Calculated properties

Crystal & Space group & Functional & Remark & Result \\
\hline
Fr$_{5}$HF$_{4}$ & No. 87 & r²SCAN+D4 & - & volume of the unit cell (20 atoms) 592.6 Å³; volume per atom 29.63 Å³ \\
TaMo$_{13}$As & No. 129 & GGA-PBEsol & - & unit cell volume 465.0 Å³; number of atoms in the cell 30 \\
NaTl3Se4 & P4/nbm & r²SCAN & - & unit cell volume 447.5 Å³; number of atoms in the cell 16; volume per atom 27.97 Å³ \\
Al$_{2}$B$_{6}$N$_{5}$P$_{3}$ & No. 156 & r²SCAN & - & unit cell volume (16 atoms) 148.9 Å³; volume per atom 9.303 Å³ \\
MnCoNi4 & Pmmm & MACE-MPA-0 (machine-learned potential) & - & unit cell volume 67.58 Å³; number of formula units Z 1 \\
MgNiZrO$_{4}$ & No. 13 & r²SCAN+U & - & unit cell volume 751.8 Å³; number of formula units Z 10 \\
(CO$_{2}$)(SO$_{2}$F$_{2}$) & No. 35 & r²SCAN+rVV10 & - & cell volume V 439.7 Å³; number of formula units Z 4; volume per atom 13.74 Å³ \\
ordered Ta$_{1.5}$Nb$_{0.5}$O$_{5}$ & No. 25 & r²SCAN & - & conventional cell volume 174.4 Å³; number of atoms in the cell 14 \\
CdCu$_2$GeSSe$_3$ & Cm & HSE & - & volume of the conventional unit cell 360.1 Å³; number of formula units Z 2; volume per atom 22.51 Å³ \\
HfTi$_{2}$PtS$_{8}$ & No. 12 & GGA-PBEsol & - & unit cell volume 466.4 Å³; number of formula units Z 2 \\
SrScAgTe$_{3}$ & No. 63 & r²SCAN & - & volume of the unit cell 707.5 Å³; number of formula units Z 4; volume per atom 29.48 Å³ \\
CsY$_{2}$TlS$_{4}$ & No. 187 & B3PW91 & - & unit cell volume 222.0 Å³; number of atoms in the cell 8 \\
Mo$_{3}$As$_{2}$P & No. 155 & GGA-PBEsol & - & conventional cell volume (hexagonal axes) 275.0 Å³; number of atoms in the cell 18; volume per atom 15.28 Å³ \\
Ag$_{3}$Pt$_{5}$ & No. 38 & MACE-MPA-0 (machine-learned potential) & - & unit cell volume 261.0 Å³; number of atoms in the cell 16; volume per atom 16.31 Å³ \\
KLaHfNbO$_{6}$ & No. 216 & PET-OMAD-S (machine-learned potential) & - & conventional cell volume 535.4 Å³; number of formula units Z 4 \\
MnCo2Zn4 & R-3m & r²SCAN & doubtful: the cells may differ in a second way, such as a distortion that only some of them made, so their differences needn't come from the stated change & unit cell volume (hexagonal axes) 270.3 Å³; number of atoms in the cell 21 \\